First-principles data

Crystal  Space group  System  Functional  Result
ScRu3B2  P6/mmm  element: Sc  a learned potential, harmonic, on a structure that the potential relaxed and DFT didn't  MLIP-predicted lowest ω_opt(Γ) (< 0 if imaginary) -64 cm⁻¹; MLIP highest zone-center phonon frequency without the non-analytical correction 675 cm⁻¹; lowest vibrational wavenumber among modes that double the unit cell (machine-learned force field, negative when imaginary) -18 cm⁻¹; largest imaginary phonon frequency from a machine-learning potential (given as negative, 0 if none) -64 cm⁻¹; maximum phonon frequency (machine-learning potential) 747 cm⁻¹
YPdRuO6  P21/m  -  a learned potential, harmonic, on a structure that the potential relaxed and DFT didn't  MLIP-predicted lowest ω_opt(Γ) (< 0 if imaginary) 76 cm⁻¹; MLIP highest zone-center phonon frequency without the non-analytical correction 757 cm⁻¹; lowest vibrational wavenumber among modes that double the unit cell (machine-learned force field, negative when imaginary) 39 cm⁻¹; largest imaginary phonon frequency from a machine-learning potential (given as negative, 0 if none) 0 cm⁻¹; maximum phonon frequency (machine-learning potential) 769 cm⁻¹; average phonon frequency from a machine-learning interatomic potential 374 cm⁻¹
B2 Ir1 Ta2  P4/mbm  -  a learned potential, harmonic, on a structure that the potential relaxed and DFT didn't  MLIP-predicted lowest ω_opt(Γ) (< 0 if imaginary) 133 cm⁻¹; MLIP highest zone-center phonon frequency without the non-analytical correction 641 cm⁻¹; lowest vibrational wavenumber among modes that double the unit cell (machine-learned force field, negative when imaginary) 86 cm⁻¹; largest imaginary phonon frequency from a machine-learning potential (given as negative, 0 if none) 0 cm⁻¹; maximum phonon frequency (machine-learning potential) 641 cm⁻¹; average phonon frequency from a machine-learning interatomic potential 309 cm⁻¹
Ca3 F8 Sn1  Pm-3m  -  a learned potential, harmonic, on a structure that the potential relaxed and DFT didn't  MLIP-predicted lowest ω_opt(Γ) (< 0 if imaginary) 101 cm⁻¹; MLIP highest zone-center phonon frequency without the non-analytical correction 400 cm⁻¹; lowest vibrational wavenumber among modes that double the unit cell (machine-learned force field, negative when imaginary) -66 cm⁻¹; largest imaginary phonon frequency from a machine-learning potential (given as negative, 0 if none) -66 cm⁻¹; maximum phonon frequency (machine-learning potential) 455 cm⁻¹
ordered Ge0.75Si0.25O2  P21/c  -  a learned potential, harmonic, on a structure that the potential relaxed and DFT didn't  MLIP-predicted lowest ω_opt(Γ) (< 0 if imaginary) 157 cm⁻¹; MLIP highest zone-center phonon frequency without the non-analytical correction 914 cm⁻¹; lowest vibrational wavenumber among modes that double the unit cell (machine-learned force field, negative when imaginary) 90 cm⁻¹; largest imaginary phonon frequency from a machine-learning potential (given as negative, 0 if none) 0 cm⁻¹; maximum phonon frequency (machine-learning potential) 974 cm⁻¹; average phonon frequency from a machine-learning interatomic potential 503 cm⁻¹
Mg1 Np1 O6 Ru1  P-1  -  PET-OMat, harmonic, on a structure that the potential relaxed and DFT didn't  MLIP-predicted lowest ω_opt(Γ) (< 0 if imaginary) 55 cm⁻¹; MLIP highest zone-center phonon frequency without the non-analytical correction 723 cm⁻¹; lowest vibrational wavenumber among modes that double the unit cell (machine-learned force field, negative when imaginary) 27 cm⁻¹; largest imaginary phonon frequency from a machine-learning potential (given as negative, 0 if none) 0 cm⁻¹; maximum phonon frequency (machine-learning potential) 752 cm⁻¹; average phonon frequency from a machine-learning interatomic potential 346 cm⁻¹